[HSEsol] Cl48K7MgRb16Rh8 in Cm: mass density = 2.78 g/cm³, formation energy with respect to competing phases = 18 meV atom⁻¹
[LAK] parkerite-type Bi2Pd3Se2, under uniaxial strain of +1.5% in the [001] direction: N(E) within ~0.4 eV of E_F = 0.301 states/eV per atom
[DFT (r2SCAN)] Ba3P4Sc2 in Pnma: mass density = 3.74 g/cm³, formation energy with respect to competing phases = 48 meV atom⁻¹, cohesive energy = 4.48 eV atom⁻¹
[r2SCAN+rVV10] C10H4AgN2S8 in Pnnm: lightness (L*) = 44, CIE a* = -3, b* (CIELAB color) = -6, chroma C* = 7